Calculated properties

* SiBr2Cl (C2/m), at 1.5 GPa: MACE-MPA-0+D3(BJ) (machine-learned potential) mean atomic volume 30.5 A^3/atom
* GaP(100)/Sr2ZnN2(001): r2SCAN+rVV10 work of separation 1.56 J m⁻², shortest interatomic distance across the interface 1.91 Å, interfacial dipole 3.05 eV
* Na8CsB21O36 (I-4, No. 82), Be_{B}, site 2c at 0 0.5 0.25: r2SCAN with HSE06 band edges (remark: further charges may be stable) unpaired electron number in the q = 0 state 1, unpaired electron number in the q = -1 state 0.00
* ordered Cs0.5K0.5CaSb (P4mm, No. 99): r2SCAN+rVV10 DOS effective mass m_d* of the conduction band 0.69 mₑ, effective density of states at the conduction band edge at 300 K 1.4e+19 cm⁻³, energy separation between the two lowest conduction bands 0.40 eV, hole mass 3.4 mₑ, valence band DOS mass 5.5 mₑ, effective density of states in the valence band at 300 K 3.3e+20 cm⁻³